First-principles data

* tetragonal Ti6Co7Ga16 [No. 139]: DFT (r2SCAN) formation energy -0.34 eV/atom
* In4Al3P6Sb [R3m]: PET-OMat-S (machine-learned potential) formation energy -0.30 eV/atom
* In3AsSe3 [Cm]: r2SCAN+rVV10 formation energy -0.57 eV/atom
* rhombohedral YBi3O6 [No. 148]: DFT (r2SCAN) formation energy -1.86 eV/atom
* monoclinic KCaPSe4 [No. 11]: r2SCAN+rVV10 formation energy -1.13 eV/atom
* monoclinic MgAl10O16 [No. 12]: DFT (r2SCAN) formation energy -3.23 eV/atom
* tetragonal CrNi2Ag [No. 123]: DFT (r2SCAN) formation energy 0.28 eV/atom
* hexagonal TaPt6Si4 [No. 187]: r2SCAN+SOC formation energy -0.53 eV/atom
* triclinic FeMo2Te4 [No. 1]: r2SCAN+rVV10 formation energy -0.20 eV/atom
* trigonal Sn11C [No. 156]: optPBE-vdW formation energy 0.33 eV/atom
* monoclinic K2WF7 [No. 15]: r2SCAN+U formation energy -2.99 eV/atom
* cubic ordered NbGe0.25Sn0.75 [No. 215]: PET-OMat-S (machine-learned potential) formation energy 1.20 eV/atom
* trigonal ordered Ta0.5Nb0.5N [No. 157]: DFT (LDA) (remark: doubtful: it includes the strain energy of another functional's geometry) formation energy -1.78 eV/atom
* Co3Mo3Pt2 [Pmm2]: DFT (PBEsol) formation energy -0.05 eV/atom
* orthorhombic RbCN [No. 59]: PET-MAD-S 1.6+D3(BJ) (machine-learned potential) formation energy -0.43 eV/atom [measured: RbCN (Fm-3m): formation enthalpy -117 kJ/mol (298.15 K)]
* tetragonal Sc2ZrN3 [No. 139]: DFT (r2SCAN) formation energy -2.16 eV/atom
* BaYb2Si3O10 [P21/m]: DFT (r2SCAN) formation energy -3.30 eV/atom
* orthorhombic Ra3GaN3 [No. 63]: DFT (r2SCAN) formation energy -0.44 eV/atom
* monoclinic Sr2SnGaSi [No. 6]: r2SCAN+SOC formation energy -0.55 eV/atom
* BaNi4Ga2 [P42/mnm]: DFT (r2SCAN) formation energy -0.13 eV/atom
* MnRu [Pnma]: DFT (r2SCAN) formation energy -0.07 eV/atom
* cubic ZnHfPtPd [No. 216]: vdW-DF-cx (remark: doubtful: it includes the strain energy of another functional's geometry) formation energy -0.80 eV/atom
* hexagonal BaZn2Sn3 [No. 191]: SevenNet-0 (machine-learned potential) formation energy -0.30 eV/atom
* Cs3Sr2USe6 [C2/m]: r2SCAN+rVV10 formation energy -1.82 eV/atom
* Nb4S6TeSe [Pm]: rev-vdW-DF2 formation energy -1.07 eV/atom
* Al5N3As2 [C2]: DFT (PBEsol) formation energy -0.84 eV/atom
* TaB2 [Pmmn]: rev-vdW-DF2 formation energy -0.31 eV/atom [measured: TaB2 (P6/mmm): formation enthalpy -50.2 kcal/mol]
* tetragonal ZnIn2SnN4 [No. 121]: WC (remark: doubtful: it includes the strain energy of another functional's geometry) formation energy 0.00 eV/atom
* Hf0.25Mg0.75B2 [No. 191], random alloy: DFT (r2SCAN) formation energy -0.38 eV/atom
* YSi0.233Ga0.767 [No. 63], random alloy: DFT (r2SCAN) formation energy -0.81 eV/atom
* hexagonal Zr2CN [No. 194]: DFT (r2SCAN) formation energy -1.35 eV/atom
* tetragonal Cs2CaCdAs2 [No. 115]: r2SCAN+rVV10 formation energy -0.87 eV/atom